Simulation summary

PBEsol interface line-up with HSE06 oxide band edges run on WC/HfO2 (2.6 nm)/SiO2 (0.5 nm) with 2 C in the oxygen plane finished: effective work function (EWF) = 4.47 eV